Simulation summary

trigonal Cd4S2SeTe [P3m1, no. 156] was studied in DFT-LDA, where its unit cell volume equals 213.1 Å³ and its number of atoms in the cell equals 8.
La4TiNb3VO15 [C2/m] was studied in r2SCAN meta-GGA, where its unit cell volume (96 atoms) equals 1260 Å³.